- Fe(PO₄)F in #15: r2SCAN+U shear modulus μ 31.3 GPa, Young modulus 68.9 GPa, Poisson's ratio 0.10, calculated density 3.31 g/cc, bulk modulus under hydrostatic loading 14.8 GPa, universal anisotropy index (5G_V/GR + KV/KR − 6) 5.4
- Ag₂CdGeSeS₃ in #7: DFT (r2SCAN) shear modulus μ 15 GPa, Young modulus 41 GPa
- Mg5Au4Bi in P4/mmm: DFT (r2SCAN) shear modulus μ 13.3 GPa, Young modulus 37.7 GPa, Poisson's ratio 0.41, calculated density 9.60 g/cc, bulk modulus under hydrostatic loading 73.6 GPa, universal anisotropy index (5G_V/GR + KV/KR − 6) 3.0
- LiY₂Ti₂O₅S₂ in #71: DFT (r2SCAN) shear modulus μ 72.5 GPa, Young modulus 185 GPa, Poisson's ratio 0.28, calculated density 4.21 g/cc, bulk modulus under hydrostatic loading 135 GPa, universal anisotropy index (5G_V/GR + KV/KR − 6) 0.44
- C₅H₆N₄ in #2: r2SCAN+rVV10 shear modulus μ 8.0 GPa, Young modulus 20.5 GPa, Poisson's ratio 0.28, calculated density 1.51 g/cc, bulk modulus under hydrostatic loading 14.3 GPa, universal anisotropy index (5G_V/GR + KV/KR − 6) 5.1
- C₁₆H₁₄O₂ in #4: r2SCAN+rVV10 shear modulus μ 5.1 GPa, Young modulus 13.4 GPa, Poisson's ratio 0.31, calculated density 1.35 g/cc, bulk modulus under hydrostatic loading 11.4 GPa, universal anisotropy index (5G_V/GR + KV/KR − 6) 1.6
- K₂ReH₉ in #189: DFT (r2SCAN) shear modulus μ 9.5 GPa, Young modulus 24.5 GPa, Poisson's ratio 0.29, calculated density 3.16 g/cc, bulk modulus under hydrostatic loading 19.4 GPa, universal anisotropy index (5G_V/GR + KV/KR − 6) 0.05; vs observed: density = 3.07 g/cm³ (single crystal, observed density)
- Ba₂Ag₅Zn₃ in #115: DFT (r2SCAN) shear modulus μ 13.9 GPa, Young modulus 38.3 GPa, Poisson's ratio 0.38, calculated density 7.11 g/cc, bulk modulus under hydrostatic loading 51.4 GPa, universal anisotropy index (5G_V/GR + KV/KR − 6) 1.7
- YCrS₃ in #62: DFT (r2SCAN) shear modulus μ 48.0 GPa, Young modulus 122 GPa, Poisson's ratio 0.28, calculated density 4.13 g/cc, bulk modulus under hydrostatic loading 89.6 GPa, universal anisotropy index (5G_V/GR + KV/KR − 6) 0.40
- Ag₃WO₃F₃ in #146: DFT (r2SCAN) shear modulus μ 9.4 GPa, Young modulus 26.7 GPa, Poisson's ratio 0.42, calculated density 7.25 g/cc, bulk modulus under hydrostatic loading 51.2 GPa, universal anisotropy index (5G_V/GR + KV/KR − 6) 2.1
- RbBa₂Bi₂O₇ in #107: DFT (r2SCAN) shear modulus μ 47 GPa, Young modulus 121 GPa
- 2H delafossite AgCoO₂: r2SCAN+U shear modulus μ 59.9 GPa, Young modulus 162 GPa, Poisson's ratio 0.36, calculated density 7.57 g/cc, bulk modulus under hydrostatic loading 185 GPa, universal anisotropy index (5G_V/GR + KV/KR − 6) 6.1
- NbMoAs₄ in #8: DFT (r2SCAN) shear modulus μ 86.9 GPa, Young modulus 216 GPa, Poisson's ratio 0.24, calculated density 7.68 g/cc, bulk modulus under hydrostatic loading 139 GPa, universal anisotropy index (5G_V/GR + KV/KR − 6) 0.44
- Ba₆Rh₂Te in #162: DFT (r2SCAN) shear modulus μ 6.6 GPa, Young modulus 17.8 GPa, Poisson's ratio 0.35, calculated density 4.58 g/cc, bulk modulus under hydrostatic loading 19.4 GPa, universal anisotropy index (5G_V/GR + KV/KR − 6) 1.4
- Ti₄Ta₂Ga₃C₃ in #15: DFT (r2SCAN) shear modulus μ 126 GPa, Young modulus 302 GPa, Poisson's ratio 0.20, calculated density 8.04 g/cc, bulk modulus under hydrostatic loading 166 GPa, universal anisotropy index (5G_V/GR + KV/KR − 6) 0.06
- MoPd₂ in #71: DFT (r2SCAN) shear modulus μ 105 GPa, Young modulus 275 GPa, Poisson's ratio 0.31, calculated density 11.5 g/cc, bulk modulus under hydrostatic loading 241 GPa, universal anisotropy index (5G_V/GR + KV/KR − 6) 0.78